When GaPd3Sn4Sr2 [P-4m2] is calculated with DFT (r2SCAN), the interband ε_2 at 0.5 eV is 81, the interband ε_2 at 0.75 eV is 45, the interband ε_2 at 1 eV is 32, the interband ε_2 at 1.25 eV is 20, the interband ε_2 at 1.5 eV is 18 and the interband ε_2 at 2 eV is 13.

When Al5Sr2Zn12 [R-3m] is calculated with DFT (r2SCAN), the interband ε_2 at 0.5 eV is 98, the interband ε_2 at 0.75 eV is 58, the interband ε_2 at 1 eV is 63, the interband ε_2 at 1.25 eV is 58, the interband ε_2 at 1.5 eV is 59 and the interband ε_2 at 2 eV is 40.

We ran DFT (r2SCAN) on Au3Pt5 [Pmmm] and found that its interband ε_2 at 3 eV is 11 and its interband ε_2 at 5 eV is 4.8.

When Rh3Ru3Ta2 [Pmmm] is calculated with DFT (r2SCAN), the interband ε_2 at 3 eV is 31 and the interband ε_2 at 5 eV is 13.